DFT results

crystal; space group; case; theory; remark; result; experiment
NpRb2Br4F2; C2/m; 237Np Mössbauer spectrum; r2SCAN; -; isomer shift against NpAl2 (Np) -5 mm/s; -
Zr2VCo2; Immm; -; r2SCAN; -; "elastic constant (C11) 242 GPa; elastic constant (C12) 138 GPa; elastic constant (C13) 133 GPa; elastic constant (C22) 256 GPa; elastic constant (C23) 102 GPa; elastic constant (C33) 245 GPa"; -
LaLuO3(001)/PbS(110); -; -; r²SCAN+rVV10; -; "work of separation 1.16 J/m²; shortest distance across 2.29 Å; interface dipole -0.56 eV"; -
La5CaSe8; I-4; -; r²SCAN+rVV10; -; volume 26 Å³ per atom; -
C6H8Cl2F3N3; Cmcm; -; r²SCAN+rVV10; -; volume 10 Å³ per atom; -
NiThSi; I41md; -; r2SCAN; -; "interband ε2 (0.5 eV) 56; interband ε2 (0.75 eV) 42; interband ε2 (1 eV) 41; interband ε2 (1.25 eV) 20; interband ε2 (1.5 eV) 16; interband ε2 (2 eV) 21"; -
BeBaSiO4; Cm; -; r2SCAN; -; "largest longitudinal e 0.76 C/m²; size of hydrostatic d 3.3 pC/N; largest thickness coupling k2 3.5 %"; -
Ir2TaScSb2; Pmn21; -; r2SCAN; -; "elastic constant (C11) 269 GPa; elastic constant (C12) 104 GPa; elastic constant (C13) 119 GPa; elastic constant (C22) 259 GPa; elastic constant (C23) 116 GPa; elastic constant (C33) 255 GPa"; -
Pt8Rh2Cr; C2/m; -; r2SCAN; -; calculated band gap with spin-orbit coupling 0.00 eV; -
β-(Al0.75Ga0.25)2O3–β-Al1.5In0.25Ga0.25O3 heterointerface, pseudomorphic on β-Al1.5In0.25Ga0.25O3(−201); -; -; a dielectric-dependent hybrid + spin-orbit coupling; this method failed a lab check: barrier for holes; hole barrier from the first layer into the second -0.267 eV; -
VCaKBr6; C2/c; -; HSE06; -; sizes of the largest moments within atomic spheres (V) 1.85 μB; -
Ta2V3; Fmmm; -; PBEsol; -; lowest optical phonon at the zone centre (negative if imaginary) 57.06 cm⁻¹; -
rutile MgF2; -; -; vdW-DF2; -; formation energy -3.9 eV per atom; formation enthalpy = -1102 kJ/mol (sellaite, 298.15 K)
Pt5Pd5Sr2; Pmmm; -; r2SCAN; -; "nearest neighbours (Pt–Pt) 2.68 Å; nearest neighbours (Pd–Pt) 2.69 Å; nearest neighbours (Pd–Pd) 2.71 Å; nearest neighbours (Sr–Pd) 3.11 Å"; -
Nd5LaN6; C2/m; -; r2SCAN; 4f levels left out; "energy above hull 4 meV/atom; density 7.52 g/cm³"; -
GaCuPtCo; F-43m; -; r2SCAN; -; sizes of spin moments (with spin-orbit coupling, Co) 1.66 μB; -
NiSr2SbO6; I4/m; calculated at 300 K; r²SCAN+U; -; "lattice thermal conductivity 3.6 W/(m K); isotopically pure lattice thermal conductivity 3.6 W/(m K); lattice thermal conductivity in 100 nm grains 2.9 W/(m K); lattice thermal diffusivity 1.3 mm²/s; isochoric heat capacity 2.77 MJ/(m³ K); heat capacity weighted anharmonic linewidth percent of frequency 3.3"; -
ordered Sc4.5In1.5N; P-3m1; -; r2SCAN; -; "rms displacement along one axis at 298 K (Sc) 0.081 Å; rms displacement along one axis at 298 K (In) 0.079 Å; rms displacement along one axis at 298 K (N) 0.075 Å"; -
Zn2SrBa2; P-3m1; -; r2SCAN; -; volume 38 Å³ per atom; -
Ir(111)/SiO2(100) (rutile type); -; -; r²SCAN+rVV10; this method failed a lab check: a work of adhesion's change between two substrates; "work of separation 0.400 J/m²; work of adhesion (at most twice the metal's surface energy) 0.395 J/m²; contact angle 150 degrees"; -
Ti3Mg2O8; P63mc; electrons; r²SCAN + spin-orbit coupling; -; "Seebeck coefficient at 300 K (doping 1e+18 per cm³) -746 μV/K; Seebeck coefficient at 300 K (doping 1e+19 per cm³) -548 μV/K; Seebeck coefficient at 300 K (doping 1e+20 per cm³) -350 μV/K; Seebeck coefficient at 300 K (doping 1e+21 per cm³) -156 μV/K"; -
Cr23C6-type Co21Mo2B6; -; -; r2SCAN; without LO-TO splitting; highest zone-center phonon frequency 590 cm⁻¹; -
MoSrN3; P1; Sr vacancy (V(Sr)), 1a position with (x, y, z) = (0.06, 0.54, 0.47); r²SCAN with HSE06 band edges; further charges may be stable; "unpaired electrons (charge -1) 1; unpaired electrons (charge -2) 0.00"; -
two-layer pseudowollastonite (CaSiO3); C2/c; Cr at the Si position (Cr(Si)) (site 2 of 2), substitution level 1/6; HSE06; doubtful: two programs disagree under PBEsol; largest spin moment on one atom 1.590 μB; -
PdRuHf2P2; Ama2; -; r2SCAN; -; formation energy -0.9 eV per atom; -
W3Gd2O12; C2/c; temperature: 300; r2SCAN; without scattering by spins; "lattice thermal conductivity in its best direction at 300 K by the Boltzmann equation in r2SCAN 2.06 W/(m K); mean lattice thermal conductivity with one isotope of each element at 300 K by the Boltzmann equation in r2SCAN 1.92 W/(m K); lattice thermal conductivity along a at 300 K by the Boltzmann equation in r2SCAN 2.01 W/(m K); lattice thermal conductivity along b at 300 K by the Boltzmann equation in r2SCAN 1.91 W/(m K); lattice thermal conductivity along c at 300 K by the Boltzmann equation in r2SCAN 1.79 W/(m K)"; -
trirutile-type MgBi2O6; -; Bi-on-Mg antisite defect (Bi(Mg)); r²SCAN with HSE06 band edges; "further charges may be stable; Its formation energy is below zero at every Fermi level, so either the crystal takes up this defect in bulk, or a competing phase that would limit it isn't listed"; unpaired electrons (charge +2) 1; -
Ga3ZnPt2; Pmc21; -; r2SCAN; -; "field gradient Vzz (Zn) 4.25 ×10²¹ V/m²; field gradient's asymmetry (Zn) 0.92; quadrupole coupling size (Zn) 12.5 MHz; highest NQR line (Zn) 3.36 MHz"; -
CdSb2; Pna21; -; r²SCAN+rVV10; -; "bulk over shear modulus 2.44; longitudinal sound speed 3.33 km/s; transverse sound speed 1.71 km/s; mean sound speed 1.92 km/s; Debye temperature 174 K; minimum lattice thermal conductivity 0.35 W/(m K)"; -
KTlGa2Te3; P2/m; (131) surface; r²SCAN+rVV10; -; surface ionization energy 4.4 eV; -
CdCuLiGeS4; Pc; -; r2SCAN; -; net magnetic moment 0.0 μB per atom; -
V2Y2O7 (010) surface; P-1; O-terminated, with YO beneath; r²SCAN+U; -; tensile surface stress averaged over directions 0.9 N/m; -